Y9U5O28 [P-1] | HSE06 hybrid DFT | unit-cell volume (42 atoms): 520.4 Å³
SnPtS2Se2 [Pm] | PBE+D3(BJ) | unit-cell volume (Z = 1): 127.5 Å³
Ti3Nb3SnSb [R3] | DFT (PBEsol) | unit-cell volume (hexagonal axes): 422.9 Å³ | number of atoms in the cell: 24 | volume per atom: 17.62 Å³
C6H2NF5 [Cc] | r2SCAN+rVV10 | unit-cell volume (56 atoms): 571.2 Å³
V2Co9Zn [P4/mmm] | r2SCAN meta-GGA | unit-cell volume: 132.6 Å³ | number of formula units Z: 1
GeSi2O6 [C2/c] | MACE-MPA-0 (machine-learned potential) | unit-cell volume (36 atoms): 407.9 Å³
stibnite antimony(III) sulfide [Pnma] | rev-vdW-DF2 | unit-cell volume (Z = 4): 484.1 Å³ | volume per atom: 24.21 Å³
USbSe [P4/nmm] | r2SCAN+rVV10 | unit-cell volume: 155.3 Å³ | number of atoms in the cell: 6